Computed values

compound  symmetry  case  theory  remark  result
K$_4$RuN$_6$O$_{12}$  R$\bar{3}$  (10$\bar{1}$4) face, O termination above O, K (out of KN), N (out of KN), O and K, from the bulk band edges  HSE06  -  conduction band minimum below the vacuum level 2.60 eV
PtNiF$_6$  R$\bar{3}$  -  r2SCAN+U  without LO-TO splitting  highest-frequency Γ mode without LO–TO splitting 612 1/cm
InScBa$_3$N$_4$  C2/c  -  r2SCAN+rVV10  -  max. atomic moment 0.21 Bohr magnetons; magnetization 0.00 T; Fermi-level spin polarization magnitude 0.00 %; energy gain of the FM state over the most stable alternative spin configuration -30 meV per magnetic atom
Ba2InO3F  P4/nmm  -2% biaxial strain in the (001) plane  r2SCAN  -  calculated min. direct gap 3.729 eV
BiCu$_2$Hg  Pmmn  -  PBEsol  -  calculated bandgap 0.00 eV
Pt$_3$Pd$_2$Ni  C2/c  -  r2SCAN  -  mean Bader charge on nickel atoms 0.51 e; mean Bader charge on palladium atoms 0.03 e; mean Bader charge on platinum atoms -0.19 e
Sn$_4$Mg$_7$Ba$_3$  C2/m  -  r2SCAN  -  46 component of the elastic stiffness tensor in Voigt notation -6.0 GPa
Co$_2$MoNb$_3$  Fmm2  -  r2SCAN  -  bandwidth of hyperbolic dispersion 0.00 eV; average interband dielectric loss factor ε″ over the 800–2500 nm band 62
Y5ZrIn6  C2/m  -  r2SCAN  -  DOS at the Fermi level 0.51 per eV per atom
ordered PbCd$_2$S$_{0.5}$Se$_{2.5}$  P3m1  -  SOGGA11  -  calculated min. direct gap 1.868 eV
NbCu$_3$O$_4$  I$\bar{4}$2m  -  r2SCAN + SOC  The undoped crystal's own electrons and holes change the coefficient by 10 μV/K or more up to 10²¹ per cm³ at 300 K, up to 10²¹ at 600 K and up to 10²¹ at 900 K, and the second set's often at heavier doping and lower temperature too. Those values, of which some even have their sign reversed, hang on the overlap, and on giving electrons and holes the same relaxation time. r2SCAN can close a real gap. HSE06 gives these bands a gap of 1.35 eV  Seebeck coefficient at zero doping and 300 K with 1/τ(E) ∝ DOS(E) -71 μV/K; Seebeck coefficient at zero doping and 600 K with 1/τ(E) ∝ DOS(E) -76 μV/K; Seebeck coefficient at zero doping and 900 K with 1/τ(E) ∝ DOS(E) -75 μV/K
C6H5AgN2S  #19  -  r2SCAN+rVV10  -  ΔH$_f$ 0.07 eV per atom
LaCr$_3$B$_4$O$_{12}$  R32  -  r2SCAN+U  -  m*$_{DOS}$ (electrons) 2.1 m_0; N$_c$ at room temperature 7.8e+19 cm⁻³; separation between the lowest conduction band and the next one of the same spin 0.09 eV; energy offset to the CBM of the other spin channel 0.84 eV; hole eff. mass 3.7 m_0; hole density-of-states effective mass 3.8 m_0
SnCu$_2$S$_2$Se  Cmc2$_1$  (110) face, 5.8 Å film  optB86b-vdW  -  surface ionization energy 5.21 eV
Ca$_4$SiN$_4$  P$\bar{1}$  -  r2SCAN  -  splitting of the top two valence bands 0.06 eV
NpInBa$_2$O$_6$  Fm$\bar{3}$m  -  r2SCAN  -  E above hull 0.0 meV per atom; crystal binding energy relative to isolated atoms 5.75 eV per atom; mass density 7.64 g cm⁻³; formation energy E$_f$ calculated with spin–orbit coupling (SOC) -2.976 eV per atom